DFT results

Formula & Symmetry & Functional & Bulk elastic modulus [GPa] & lab value \\
\hline
Ba$_{2}$PtCuSb$_{2}$ & P$\bar{6}$m2 & MACE-MPA-0 (machine-learned potential) & 49 & - \\
Nb$_{4}$Co$_{5}$As$_{5}$ & I$\bar{4}$ & r²SCAN & 170 & - \\
CrNiP$_{2}$ & Pmc2$_{1}$ & r²SCAN & 143 & - \\
phenacite (beryllium orthosilicate) & - & BEEF-vdW & 172 & bulk modulus 201 GPa (phenakite, single crystal, isothermal, single-crystal XRD compression) \\